amorphous TiO2–Nb2O5–Bi2O3–SiO2 (71.2 mol% TiO2, 14.1 mol% Nb2O5, 8.6 mol% Bi2O3, 6.1 mol% SiO2) by r²SCAN+rVV10 (remark: a learned potential made the glass; this method failed its lab check; its conductivities tend to be low) => Allen-Feldman thermal conductivity at 300 K 0.930 W/(m K), thermal diffusivity at 300 K 0.384 mm²/s
amorphous Si0.85Mg0.15O0.74N0.74 by r²SCAN+rVV10 (remark: a learned potential made the glass; this method failed its lab check; its conductivities tend to be low) => Allen-Feldman thermal conductivity at 300 K 1.16 W/(m K), thermal diffusivity at 300 K 0.571 mm²/s
amorphous Al2O3–ZrO2 (56.2 mol% Al2O3, 43.8 mol% ZrO2) by r²SCAN+rVV10 (remark: a learned potential made the glass; this method failed its lab check; its conductivities tend to be low) => Allen-Feldman thermal conductivity at 300 K 1.22 W/(m K), thermal diffusivity at 300 K 0.495 mm²/s
amorphous In2O3–Ga2O3–SnO2–HfO2 (44.5 mol% In2O3, 23.5 mol% Ga2O3, 20.2 mol% SnO2, 11.8 mol% HfO2) by r²SCAN+rVV10 (remark: a learned potential made the glass; this method failed its lab check; its conductivities tend to be low) => Allen-Feldman thermal conductivity at 300 K 0.791 W/(m K), thermal diffusivity at 300 K 0.315 mm²/s
amorphous SiO2–TiO2–Nb2O5 (63.9 mol% SiO2, 31.4 mol% TiO2, 4.7 mol% Nb2O5) by r²SCAN+rVV10 (remark: a learned potential made the glass; this method failed its lab check; its conductivities tend to be low) => Allen-Feldman thermal conductivity at 300 K 0.828 W/(m K), thermal diffusivity at 300 K 0.454 mm²/s
amorphous La39Ti37Si24 oxide by r²SCAN+rVV10 (remark: a learned potential made the glass; this method failed its lab check; its conductivities tend to be low) => Allen-Feldman thermal conductivity at 300 K 0.744 W/(m K), thermal diffusivity at 300 K 0.336 mm²/s
amorphous Sb40Te24S36 (at.%) by r²SCAN+rVV10 (remark: a learned potential made the glass; this method failed its lab check; its conductivities tend to be low) => Allen-Feldman thermal conductivity at 300 K 0.178 W/(m K), thermal diffusivity at 300 K 0.140 mm²/s
amorphous As5Te78Se6S11 (at.%) by r²SCAN+rVV10 (remark: a learned potential made the glass; this method failed its lab check; its conductivities tend to be low) => Allen-Feldman thermal conductivity at 300 K 0.141 W/(m K), thermal diffusivity at 300 K 0.122 mm²/s
amorphous In2O3-ZnO (molar ratio 52.7:47.3) by r²SCAN+rVV10 (remark: a learned potential made the glass; this method failed its lab check; its conductivities tend to be low) => Allen-Feldman thermal conductivity at 300 K 0.826 W/(m K), thermal diffusivity at 300 K 0.320 mm²/s
amorphous Ge30Sb37Se33 (at.%) by r²SCAN+rVV10 (remark: a learned potential made the glass; this method failed its lab check; its conductivities tend to be low) => Allen-Feldman thermal conductivity at 300 K 0.168 W/(m K), thermal diffusivity at 300 K 0.122 mm²/s
amorphous As43S40Se17 by r²SCAN+rVV10 (remark: a learned potential made the glass; this method failed its lab check; its conductivities tend to be low) => Allen-Feldman thermal conductivity at 300 K 0.165 W/(m K), thermal diffusivity at 300 K 0.117 mm²/s
amorphous Ge33Te67 (at.%) by r²SCAN+rVV10 (remark: a learned potential made the glass; this method failed its lab check; its conductivities tend to be low) => Allen-Feldman thermal conductivity at 300 K 0.139 W/(m K), thermal diffusivity at 300 K 0.116 mm²/s
amorphous H45Si55 (ρ = 1.650 g/cm³) by r²SCAN+rVV10 (remark: a learned potential made the glass; this method failed its lab check; its conductivities tend to be low) => Allen-Feldman thermal conductivity at 300 K 0.383 W/(m K), thermal diffusivity at 300 K 0.245 mm²/s
amorphous Si21As46Se33 (at.%) by r²SCAN+rVV10 (remark: a learned potential made the glass; this method failed its lab check; its conductivities tend to be low) => Allen-Feldman thermal conductivity at 300 K 0.153 W/(m K), thermal diffusivity at 300 K 0.113 mm²/s
amorphous Zn50Ga23Sn15W12 oxide by r²SCAN+rVV10 (remark: a learned potential made the glass; this method failed its lab check; its conductivities tend to be low) => Allen-Feldman thermal conductivity at 300 K 0.727 W/(m K), thermal diffusivity at 300 K 0.284 mm²/s
amorphous Hf0.76Y0.18La0.06O1.28N0.4 by r²SCAN+rVV10 (remark: a learned potential made the glass; this method failed its lab check; its conductivities tend to be low) => Allen-Feldman thermal conductivity at 300 K 0.791 W/(m K), thermal diffusivity at 300 K 0.332 mm²/s
amorphous Hf0.62La0.38O0.78N0.69 by r²SCAN+rVV10 (remark: a learned potential made the glass; this method failed its lab check; its conductivities tend to be low) => Allen-Feldman thermal conductivity at 300 K 0.729 W/(m K), thermal diffusivity at 300 K 0.337 mm²/s
amorphous Zr91Hf9 oxide by r²SCAN+rVV10 (remark: a learned potential made the glass; this method failed its lab check; its conductivities tend to be low) => Allen-Feldman thermal conductivity at 300 K 1.06 W/(m K), thermal diffusivity at 300 K 0.410 mm²/s